[vdW-DF-cx+SOC] Co4Fe3, film, in (001) orientation,, approx. thickness: 10 Å, orientation: {100} (parent cubic basis), substitution: Pd for outermost Co: work function = 5.02 eV
[DFT (r2SCAN)] vasilite (Pd16S7), (100) surface, a half-occupied layer of Pd termination above 3 S: work function = 5.26 eV